PtMg2Si in P63/mmc, hexagonal, (0001) face by DFT (r2SCAN) → adsorption energy of intact N2 (r²SCAN) -0.43 eV